At the DFT-r2SCAN level, Ba4Pt3Cu (Pmm2) shows an elastic constant (C11) of 63.7 GPa, an elastic constant (C12) of 30.4 GPa, an elastic constant (C13) of 28.5 GPa, an elastic constant (C22) of 62.8 GPa, an elastic constant (C23) of 27.9 GPa and an elastic constant (C33) of 49.5 GPa.
According to DFT-r2SCAN, monoclinic Y₄NiPd₃ (Pm, monoclinic) has an elastic constant (C46) of 0.8 GPa.
According to r2SCAN+rVV10, Ba3ThSe7 (Imm2) has an elastic constant (C11) of 80.8 GPa, an elastic constant (C12) of 18.6 GPa, an elastic constant (C13) of 36.8 GPa, an elastic constant (C22) of 84.3 GPa, an elastic constant (C23) of 23.2 GPa and an elastic constant (C33) of 72.9 GPa.
According to DFT-r2SCAN, tetragonal Zn₂GeS₄ (I4̄2m, tetragonal) has an elastic constant (C11) of 69.7 GPa, an elastic constant (C12) of 26.7 GPa, an elastic constant (C13) of 41.7 GPa, an elastic constant (C33) of 73.5 GPa, an elastic constant (C44) of 42.7 GPa and an elastic constant (C66) of 32.5 GPa.
According to DFT-r2SCAN, monoclinic NaBiO₂ (C2/c, monoclinic) has an elastic constant (C46) of 6.0 GPa.
According to DFT-r2SCAN, monoclinic Cu₂CdSiSeS₃ (Cm, monoclinic) has an elastic constant (C11) of 134 GPa, an elastic constant (C12) of 45.7 GPa, an elastic constant (C13) of 62.6 GPa, an elastic constant (C22) of 127 GPa, an elastic constant (C23) of 65.5 GPa and an elastic constant (C33) of 95.1 GPa.
At the r2SCAN+rVV10 level, Ba2AlGeP (P21/m) shows an elastic constant (C44) of 20.8 GPa, an elastic constant (C55) of 13.8 GPa, an elastic constant (C66) of 14.3 GPa, an elastic constant (C15) of -3.5 GPa, an elastic constant (C25) of -2.4 GPa and an elastic constant (C35) of 6.6 GPa.
According to DFT-r2SCAN, monoclinic NaSi (sodium silicide) (C2/c, monoclinic) has an elastic constant (C46) of 2.1 GPa.
According to r2SCAN+U, WPO5 (P212121) has an elastic constant (C11) of 97.0 GPa, an elastic constant (C12) of 28.6 GPa, an elastic constant (C13) of 20.2 GPa, an elastic constant (C22) of 271 GPa, an elastic constant (C23) of 71.3 GPa and an elastic constant (C33) of 85.7 GPa.
According to DFT-r2SCAN, tetragonal LaYAuZn (P4mm, tetragonal) has an elastic constant (C11) of 101 GPa, an elastic constant (C12) of 51.1 GPa, an elastic constant (C13) of 52.3 GPa, an elastic constant (C33) of 96.5 GPa, an elastic constant (C44) of 27.3 GPa and an elastic constant (C66) of 40.6 GPa.
At the DFT-r2SCAN level, orthorhombic La₃Ni₂Cu₉ (Immm, orthorhombic) shows an elastic constant (C11) of 162 GPa, an elastic constant (C12) of 68.1 GPa, an elastic constant (C13) of 77.1 GPa, an elastic constant (C22) of 116 GPa, an elastic constant (C23) of 70.9 GPa and an elastic constant (C33) of 124 GPa.
At the DFT-r2SCAN level, Sr2Mn2OSe2F2 (I4/mmm) shows an elastic constant (C11) of 139 GPa, an elastic constant (C12) of 60.2 GPa, an elastic constant (C13) of 45.6 GPa, an elastic constant (C33) of 76.6 GPa, an elastic constant (C44) of 39.6 GPa and an elastic constant (C66) of 46.6 GPa.
At the DFT-r2SCAN level, IrCuZn (C2/m) shows an elastic constant (C44) of 87.4 GPa, an elastic constant (C55) of 53.8 GPa, an elastic constant (C66) of 88.9 GPa, an elastic constant (C15) of 25.6 GPa, an elastic constant (C25) of -3.6 GPa and an elastic constant (C35) of -43.4 GPa.
At the DFT-r2SCAN level, monoclinic Ti₃Ta₂NbC₆ (C2/m, monoclinic) shows an elastic constant (C46) of 19.7 GPa.
At the DFT-r2SCAN level, orthorhombic Na₂Zn₂Si₂O₇ (Ama2, orthorhombic) shows an elastic constant (C11) of 174 GPa, an elastic constant (C12) of 33.5 GPa, an elastic constant (C13) of 36.8 GPa, an elastic constant (C22) of 97.9 GPa, an elastic constant (C23) of 42.4 GPa and an elastic constant (C33) of 156 GPa.
According to r2SCAN+rVV10, monoclinic C₁₄H₉ClN₂O₂ (P2₁, monoclinic) has an elastic constant (C46) of -5.2 GPa.
At the DFT-r2SCAN level, orthorhombic YIrSi (Pnma, orthorhombic) shows an elastic constant (C44) of 111 GPa, an elastic constant (C55) of 89.0 GPa and an elastic constant (C66) of 93.2 GPa.
At the DFT-r2SCAN level, tetragonal Ag₂AuIn (I4/mmm, tetragonal) shows an elastic constant (C11) of 123 GPa, an elastic constant (C12) of 111 GPa, an elastic constant (C13) of 83.9 GPa, an elastic constant (C33) of 121 GPa, an elastic constant (C44) of 31.2 GPa and an elastic constant (C66) of 48.5 GPa.
According to DFT-r2SCAN, Mg2Pd3Zn (P4/mmm) has an elastic constant (C11) of 183 GPa, an elastic constant (C12) of 72.7 GPa, an elastic constant (C13) of 102 GPa, an elastic constant (C33) of 143 GPa, an elastic constant (C44) of 72.9 GPa and an elastic constant (C66) of 51.1 GPa.
At the DFT-r2SCAN level, monoclinic Sr₃RhCu (P2₁/m, monoclinic) shows an elastic constant (C44) of 21.9 GPa, an elastic constant (C55) of 6.9 GPa, an elastic constant (C66) of 13.3 GPa, an elastic constant (C15) of 10.4 GPa, an elastic constant (C25) of -3.5 GPa and an elastic constant (C35) of 0.0 GPa.
According to DFT-r2SCAN, orthorhombic LaLuO₃ (lanthanum lutetium oxide) (Pnma, orthorhombic) has an elastic constant (C11) of 267 GPa, an elastic constant (C12) of 102 GPa, an elastic constant (C13) of 118 GPa, an elastic constant (C22) of 224 GPa, an elastic constant (C23) of 105 GPa and an elastic constant (C33) of 261 GPa.
At the DFT-r2SCAN level, triclinic K₂U₃O₈(TeO₃)₂ (P1̄, triclinic) shows an elastic constant (C44) of 28.5 GPa, an elastic constant (C55) of 24.4 GPa, an elastic constant (C66) of 22.3 GPa, an elastic constant (C14) of 3.3 GPa, an elastic constant (C15) of 12.1 GPa and an elastic constant (C16) of -6.0 GPa.
According to r2SCAN+rVV10, monoclinic C₁₁H₁₄N₂O₄ (P2₁, monoclinic) has an elastic constant (C46) of -4.1 GPa.
According to DFT-r2SCAN, monoclinic Cs₂Cu₃SnF₁₂ (P2₁/c, monoclinic) has an elastic constant (C46) of -4.3 GPa.
At the DFT-r2SCAN level, tetragonal Sc₂ZnAl₉ (P4/mmm, tetragonal) shows an elastic constant (C11) of 144 GPa, an elastic constant (C12) of 78.8 GPa, an elastic constant (C13) of 54.4 GPa, an elastic constant (C33) of 154 GPa, an elastic constant (C44) of 23.2 GPa and an elastic constant (C66) of 63.4 GPa.
At the r2SCAN+rVV10 level, triclinic C₈H₈N₂O₃ (P1̄, triclinic) shows an elastic constant (C11) of 25.8 GPa, an elastic constant (C12) of 14.6 GPa, an elastic constant (C13) of 17.6 GPa, an elastic constant (C22) of 22.6 GPa, an elastic constant (C23) of 13.9 GPa and an elastic constant (C33) of 41.0 GPa.
According to DFT-r2SCAN, YScGa4 (Immm) has an elastic constant (C44) of 54.0 GPa, an elastic constant (C55) of 65.7 GPa and an elastic constant (C66) of 53.4 GPa.
At the DFT-r2SCAN level, V2CoIrSi2 (Pm) shows an elastic constant (C44) of 94.5 GPa, an elastic constant (C55) of 93.3 GPa, an elastic constant (C66) of 102 GPa, an elastic constant (C15) of -16.1 GPa, an elastic constant (C25) of 20.2 GPa and an elastic constant (C35) of 3.1 GPa.
At the DFT-r2SCAN level, hexagonal La₃RhGa₃Ge₂ (P6̄2m, hexagonal) shows an elastic constant (C11) of 99.3 GPa, an elastic constant (C12) of 51.8 GPa, an elastic constant (C13) of 52.5 GPa, an elastic constant (C33) of 156 GPa and an elastic constant (C44) of 62.2 GPa.
At the r2SCAN+U level, orthorhombic Ba₂YFeO₅ (Cmc2₁, orthorhombic) shows an elastic constant (C44) of 41.6 GPa, an elastic constant (C55) of 34.6 GPa and an elastic constant (C66) of 51.0 GPa.
At the DFT-r2SCAN level, cubic La₆Mg₂₃Te (Fm3̄m, cubic) shows an elastic constant (C11) of 63.9 GPa, an elastic constant (C12) of 28.2 GPa and an elastic constant (C44) of 30.1 GPa.
According to DFT-r2SCAN, monoclinic Y₂ScCrS₆ (P2₁/c, monoclinic) has an elastic constant (C11) of 126 GPa, an elastic constant (C12) of 68.4 GPa, an elastic constant (C13) of 46.6 GPa, an elastic constant (C22) of 181 GPa, an elastic constant (C23) of 58.5 GPa and an elastic constant (C33) of 137 GPa.